MnRuGe4 (I4/mcm)
functional: r²SCAN
cell volume (24 atoms): 386.6 Å³

Ni2Pd4Cu3In3 (P3m1)
functional: PET-OMat-S (machine-learned potential)
unit cell volume: 181.2 Å³
number of atoms in the cell: 12
volume per atom: 15.10 Å³

As2Ba2Ni (No. 68)
functional: r²SCAN
conventional cell volume: 4539 Å³
number of formula units Z: 32

Cd2Cu2Pd (No. 166)
functional: r²SCAN+D3(BJ)
volume of the conventional unit cell (hexagonal axes): 228.4 Å³
number of formula units Z: 3

NbRu (Cmcm)
functional: MACE-MPA-0 (machine-learned potential)
unit cell volume (8 atoms): 130.9 Å³

AuBa2 (No. 227)
functional: r²SCAN
unit-cell volume (48 atoms): 2428 Å³

LaMg2 (No. 71)
functional: r²SCAN
cell volume V: 166.9 Å³
number of formula units Z: 2
volume per atom: 27.82 Å³

AsCCaN (No. 160)
functional: PBEsol
unit cell volume (hexagonal axes, 12 atoms): 246.5 Å³

AgCa2O6Sb (No. 11)
functional: r²SCAN
unit cell volume (Z = 2): 255.6 Å³
volume per atom: 12.78 Å³

AlGaP2 (No. 12)
functional: r²SCAN
cell volume V: 330.8 Å³
number of atoms in the cell: 16

As8Ge3Sn3 (No. 166)
functional: r²SCAN
cell volume (hexagonal axes, 42 atoms): 1031 Å³

Mo2Ta2W (No. 69)
functional: PBEsol
unit cell volume (20 atoms): 324.2 Å³

Pt4Se5Te3 (No. 6)
functional: r²SCAN
cell volume V: 270.7 Å³
number of formula units Z: 1
volume per atom: 22.56 Å³

GeMg5O8Zn (No. 71)
functional: PBEsol
volume of the unit cell: 298.4 Å³
number of atoms in the cell: 30
volume per atom: 9.947 Å³

InRb2S4Sc (No. 10)
functional: optPBE-vdW
conventional cell volume (8 atoms): 204.1 Å³
volume per atom: 25.51 Å³

HfO12Sn4Zr3 (No. 7)
functional: r²SCAN
cell volume V: 568.8 Å³
number of formula units Z: 2

Ga4PAs3 (Pmm2)
functional: r²SCAN
unit-cell volume (8 atoms): 176.8 Å³

BaIn2Po4 (Cccm)
functional: r²SCAN
unit cell volume: 1161 Å³
number of atoms in the cell: 28

NbO10Ta3 (No. 6)
functional: MACE-MPA-0 (machine-learned potential)
remark: doubtful
unit cell volume (14 atoms): 199.7 Å³

osmium tetrachloride (No. 65)
functional: r²SCAN+D3(BJ)
volume of the unit cell: 235.1 Å³
number of atoms in the cell: 10
volume per atom: 23.51 Å³

C6Ta2Ti2VZr (No. 156)
functional: PBEsol
unit cell volume (Z = 1): 126.5 Å³

thorium tetrachloride (No. 141)
functional: r²SCAN
unit cell volume: 554.4 Å³
number of formula units Z: 4
volume per atom: 27.72 Å³

IrMgSn2 (No. 63)
functional: LDA
volume of the conventional unit cell: 318.7 Å³
number of formula units Z: 4
volume per atom: 19.92 Å³

Ti4IrAu3 (P4/mmm)
functional: PBEsol
cell volume V (8 atoms): 129.0 Å³

CGe3Si2 (No. 8)
functional: PET-OMAD-S (machine-learned potential)
volume of the conventional unit cell: 208.7 Å³
number of formula units Z: 2

HfIn3Ta2Ti6 (No. 65)
functional: PET-OMat-S (machine-learned potential)
conventional cell volume: 453.6 Å³
number of formula units Z: 2

Ba2NiPt2 (P-3m1)
functional: HSE06
volume of the conventional unit cell (Z = 1): 160.4 Å³

C12H16CdK2N12O16 (No. 12)
functional: r²SCAN+rVV10
unit-cell volume: 1140 Å³
number of formula units Z: 2

C3Ge5 (No. 25)
functional: GFN1-xTB (tight binding)
unit cell volume: 121.0 Å³
number of atoms in the cell: 8
volume per atom: 15.12 Å³

ClCuLaNb2O7 (No. 123)
functional: r²SCAN
unit cell volume (Z = 1): 175.6 Å³

AgGaSe4Zn2 (No. 121)
functional: r²SCAN+D4
unit cell volume (16 atoms): 375.6 Å³
volume per atom: 23.47 Å³

Ir8La16Ni7O48Zn (No. 2)
functional: r²SCAN+U
conventional cell volume (Z = 1): 996.8 Å³